{"compound": "cubic Hf3ZrN4", "space_group": "Pm-3m", "method": "r²SCAN", "cell volume V (8 atoms) [Å³]": 93.60}
{"compound": "AlB2-type zirconium boride", "space_group": "P6/mmm", "method": "r²SCAN", "unit-cell volume (Z = 1) [Å³]": 30.85, "volume per atom [Å³]": 10.28}
{"compound": "monoclinic SrCa3Zn", "space_group": "P21/m", "method": "r²SCAN", "unit cell volume (10 atoms) [Å³]": 395.6, "volume per atom [Å³]": 39.56}
{"compound": "tetragonal Ba4Fe2CuBi8", "space_group": "I-42m", "method": "GGA-PBE", "unit cell volume [Å³]": 1010, "number of atoms in the cell": 30}
{"compound": "LaRh3B2", "space_group": "P6/mmm", "method": "r²SCAN", "unit-cell volume [Å³]": 81.84, "number of formula units Z": 1}
{"compound": "Mo4W5", "space_group": "P-3m1", "method": "HSE", "unit cell volume (Z = 1) [Å³]": 140.8}
{"compound": "trigonal GaIn2H9", "space_group": "P-3m1", "method": "PET-MAD-S 1.6 (machine-learned potential)", "cell volume V [Å³]": 151.8, "number of atoms in the cell": 12}
{"compound": "rhombohedral Sc4Cu2ZnAl", "space_group": "R-3m", "method": "GGA-PBEsol", "cell volume V (hexagonal axes, 24 atoms) [Å³]": 422.5}
{"compound": "orthorhombic Fe2InB2", "space_group": "Cmmm", "method": "rMS-RPBEl", "remark": "not the ground state", "cell volume V [Å³]": 104.2, "number of formula units Z": 2}
{"compound": "tetragonal YGeS", "space_group": "I4/mmm", "method": "GGA-PBEsol", "unit cell volume (Z = 4) [Å³]": 242.7}
{"compound": "tetragonal MoPt2Cu", "space_group": "P4/mmm", "method": "EAM (force field)", "conventional cell volume (Z = 1) [Å³]": 57.28, "volume per atom [Å³]": 14.32}
{"compound": "cubic Mn4Ir7Ge6", "space_group": "Im-3m", "method": "r²SCAN", "unit cell volume [Å³]": 519.9, "number of formula units Z": 2, "volume per atom [Å³]": 15.29}
{"compound": "tetragonal dysprosium nickel borocarbide (DyNi2B2C)", "space_group": "I4/mmm", "method": "r²SCAN", "cell volume V (Z = 2) [Å³]": 128.3}
{"compound": "tetragonal BiPaO4", "space_group": "I41/amd", "method": "r²SCAN", "unit cell volume (Z = 4) [Å³]": 327.8}
{"compound": "trigonal InAl3N4", "space_group": "P3m1", "method": "PET-MAD-S 1.6+D3(BJ) (machine-learned potential)", "volume of the unit cell [Å³]": 92.30, "number of atoms in the cell": 8, "volume per atom [Å³]": 11.54}
{"compound": "tetragonal Ga2BP2As", "space_group": "I-4m2", "method": "r²SCAN", "volume of the unit cell [Å³]": 214.6, "number of formula units Z": 2}
{"compound": "orthorhombic V2Ni3Pd3", "space_group": "Fmmm", "method": "r2SCAN+rVV10", "cell volume V [Å³]": 408.3, "number of atoms in the cell": 32}
{"compound": "chalcopyrite-type BeSiP2", "method": "HSE", "unit cell volume [Å³]": 264.4, "number of atoms in the cell": 16}
{"compound": "trigonal MoReS2Te2", "space_group": "P3m1", "method": "PBE+D3(BJ)", "cell volume (12 atoms) [Å³]": 242.3}
{"compound": "TiV4Cr", "space_group": "P4/mmm", "method": "r²SCAN", "unit cell volume [Å³]": 84.60, "number of atoms in the cell": 6, "volume per atom [Å³]": 14.10}
{"compound": "triclinic C2H8Cl2N4O2Zn", "space_group": "P-1", "method": "MACE-MPA-0+D3(BJ) (machine-learned potential)", "unit-cell volume [Å³]": 437.6, "number of formula units Z": 2}
{"compound": "Ba2CdAs2", "space_group": "Cmc21", "method": "r²SCAN", "conventional cell volume (Z = 4) [Å³]": 657.8}
{"compound": "orthorhombic Ca4Au4As3P", "space_group": "Fmm2", "method": "r²SCAN", "conventional cell volume [Å³]": 1071, "number of atoms in the cell": 48, "volume per atom [Å³]": 22.31}
{"compound": "AlSn", "space_group": "C2/m", "method": "PBE+D3(BJ)", "conventional cell volume [Å³]": 177.8, "number of formula units Z": 4}